VW5Al2 in No. 115 | DFT-r2SCAN | energy above hull (E_hull) 0.0 meV per atom | E_coh 6.60 eV atom⁻¹ | density of states at the Fermi level 0.32 per eV per atom | Sommerfeld parameter γ from the bare DOS at EF 6.00 mJ/(mol K²) | mass per unit volume 14.12 g/cm^3 | formation energy per atom including spin-orbit coupling -0.123 eV atom⁻¹
Sn6Te3SeS2 in No. 12 | r²SCAN+rVV10 | energy above hull (E_hull) 56 meV per atom | E_coh 3.44 eV atom⁻¹ | density of states at the Fermi level 0.007 per eV per atom | Sommerfeld parameter γ from the bare DOS at EF 0.20 mJ/(mol K²) | mass per unit volume 6.08 g/cm^3 | formation energy per atom including spin-orbit coupling -0.328 eV atom⁻¹
Ag3TcBr2F6 in No. 12 | DFT-r2SCAN | energy above hull (E_hull) 0.0 meV per atom | E_coh 3.45 eV atom⁻¹ | density of states at the Fermi level 0.48 per eV per atom | Sommerfeld parameter γ from the bare DOS at EF 13.4 mJ/(mol K²) | mass per unit volume 5.37 g/cm^3
Sr2AgZn3 in No. 8 | DFT-r2SCAN | energy above hull (E_hull) 12 meV per atom | E_coh 2.07 eV atom⁻¹ | density of states at the Fermi level 0.62 per eV per atom | Sommerfeld parameter γ from the bare DOS at EF 8.76 mJ/(mol K²) | mass per unit volume 5.56 g/cm^3
Hf4AuSb in No. 12 | DFT-r2SCAN | energy above hull (E_hull) 96 meV per atom | E_coh 5.63 eV atom⁻¹ | density of states at the Fermi level 0.51 per eV per atom | Sommerfeld parameter γ from the bare DOS at EF 7.20 mJ/(mol K²) | mass per unit volume 13.62 g/cm^3 | formation energy per atom including spin-orbit coupling -0.410 eV atom⁻¹
Zr2AlC in No. 166 | DFT-r2SCAN | energy above hull (E_hull) 74 meV per atom | E_coh 6.36 eV atom⁻¹ | density of states at the Fermi level 0.30 per eV per atom | Sommerfeld parameter γ from the bare DOS at EF 2.80 mJ/(mol K²) | mass per unit volume 5.31 g/cm^3 [measured: Zr2AlC (P63/mmc): density 5.3 g/cm³ (theoretical density from lattice parameters)]
SrTaO3 in No. 62 | DFT-r2SCAN | energy above hull (E_hull) 72 meV per atom | E_coh 6.78 eV atom⁻¹ | density of states at the Fermi level 0.24 per eV per atom | Sommerfeld parameter γ from the bare DOS at EF 2.80 mJ/(mol K²) | mass per unit volume 8.06 g/cm^3 | formation energy per atom including spin-orbit coupling -3.123 eV atom⁻¹
Ti5MnSn3 in No. 193 | DFT-r2SCAN | energy above hull (E_hull) 16 meV per atom | E_coh 4.38 eV atom⁻¹ | density of states at the Fermi level 0.82 per eV per atom | Sommerfeld parameter γ from the bare DOS at EF 17.37 mJ/(mol K²) | mass per unit volume 6.72 g/cm^3 | formation energy per atom including spin-orbit coupling -0.335 eV atom⁻¹